Computed values

1. B4 MgS: DFT-HSE06 unit cell volume (4 atoms) 90.76 Å³, volume per atom 22.69 Å³
2. Ga2InN3 in P-3m1: PET-OMat-S (machine-learned potential) unit cell volume 65.17 Å³, number of atoms in the cell 6, volume per atom 10.86 Å³
3. AlNa3O12Ru2Si2 in I4_1/acd: DFT-r2SCAN cell volume 1741 Å³, number of atoms in the cell 160
4. C3Ge3Pb4 in R3m: DFT-PBEsol conventional cell volume (hexagonal axes) 630.9 Å³, number of atoms in the cell 30, volume per atom 21.03 Å³
5. Mn5NNa5P4 in C2/m: DFT-r2SCAN volume of the unit cell (60 atoms) 1079 Å³, volume per atom 17.99 Å³
6. AuCaLiZr in F-43m: SCAN+rVV10 cell volume (Z = 4) 333.1 Å³
7. AgIn5 in Cmmm: MACE-MPA-0 (machine-learned potential) volume of the conventional unit cell (12 atoms) 304.0 Å³
8. ZrTi3Si2Ge2 in Pmmm: PET-MAD-S 1.6 (machine-learned potential) volume of the conventional unit cell 128.7 Å³, number of atoms in the cell 8
9. ZnCN2 in I-42d: r²SCAN+rVV10 volume of the conventional unit cell (32 atoms) 409.6 Å³
10. LiMnPaS4 in Imma: DFT-r2SCAN cell volume V 628.6 Å³, number of formula units Z 4
11. Sr3Zn4Si2 in C2/m: WC unit cell volume (18 atoms) 421.6 Å³
12. PdSiZr in P-6m2: vdW-DF3-opt1 volume of the conventional unit cell 49.43 Å³, number of formula units Z 1
13. MoSe2 in C2/m: r²SCAN+rVV10 unit cell volume (12 atoms) 253.1 Å³
14. BrGaPo in P2_1/c: r²SCAN+rVV10 unit cell volume (Z = 4) 392.2 Å³
15. ScSeF in P4/nmm: DFT-r2SCAN cell volume 91.46 Å³, number of formula units Z 2, volume per atom 15.24 Å³
16. MnZn12 in Im-3: DFT-PBEsol volume of the unit cell 374.1 Å³, number of formula units Z 2
17. CaSnSr in F-43m: OFR2 volume of the conventional unit cell 457.4 Å³, number of formula units Z 4, volume per atom 38.12 Å³
18. Nb2ReZn in P4/mmm: DFT-PBEsol conventional cell volume (4 atoms) 63.35 Å³
19. O4SiTi in P6_3mc: DFT-PBE unit cell volume 251.3 Å³, number of atoms in the cell 12, volume per atom 20.94 Å³
20. W3MoC4 in Imm2: MACE-MPA-0 (machine-learned potential) cell volume 164.1 Å³, number of atoms in the cell 16
21. Ir3OsY2 in R-3m: DFT-r2SCAN unit-cell volume (hexagonal axes) 321.8 Å³, number of atoms in the cell 18
22. GaSn2 in P2: DFT-PBEsol cell volume 289.9 Å³, number of formula units Z 4
23. Co2MgPd3 in P-3m1: DFT-HSE06 unit cell volume (Z = 1) 86.71 Å³
24. SbSn in I-4m2: PET-OMat-S (machine-learned potential) volume of the unit cell (4 atoms) 116.7 Å³, volume per atom 29.17 Å³